Formula  Space group  Functional  Isobaric heat capacity Cp at room temperature (PBEsol) [J/(mol K)]
TaSbAs  C2/m  PBEsol, quasi-harmonic to first order, at constant pressure  72.3
YBS₃  Pna2₁  PBEsol, quasi-harmonic to first order, at constant pressure, with the electrons' part, if any  103.0
calcium palladium arsenide (CaPdAs)  P6̄m2  PBEsol, quasi-harmonic to first order, at constant pressure  73.5
cobalt titanium sulfide (CoTi₂S₄)  Fd3̄m  PBEsol, quasi-harmonic to first order, at constant pressure, with the electrons' part, if any  159.6
MgPd5As  P4/mmm  PBEsol, quasi-harmonic to first order, at constant pressure, with the electrons' part, if any  170.1
Zr-Pd-Bi compound Zr₅PdBi₃  P6₃/mcm  PBEsol, quasi-harmonic to first order, at constant pressure, with the electrons' part, if any  225.0
calcium magnesium uranium oxide (CaMgU₂O₈)  C2/m  PBEsol, quasi-harmonic to first order, at constant pressure  241
NaZr3N4  Pm-3m  PBEsol, quasi-harmonic to first order, at constant pressure, with the electrons' part, if any  160.8
lutetium nickel boride (Lu₂Ni₃B₆)  Cmmm  PBEsol, quasi-harmonic to first order, at constant pressure, with the electrons' part, if any  205
zirconium silicide (ZrSi)  Fm3̄m  PBEsol, quasi-harmonic to first order, at constant pressure  44.6
Nb₂BN  Cmcm  PBEsol, quasi-harmonic to first order, at constant pressure  76.0
Li2La3I5  P-3m1  PBEsol, quasi-harmonic to first order, at constant pressure  255
palladium arsenide (PdAs₂)  Pnnm  PBEsol, quasi-harmonic to first order, at constant pressure  71.7
CaRuGe  P4/nmm  PBEsol, quasi-harmonic to first order, at constant pressure  71.7
Hf-Al compound Hf₇Al₆  R3̄m  PBEsol, quasi-harmonic to first order, at constant pressure, with the electrons' part, if any  308
Yb-In-Pb compound Yb₂InPb₂  Cmmm  PBEsol, quasi-harmonic to first order, at constant pressure, with the electrons' part, if any  131.5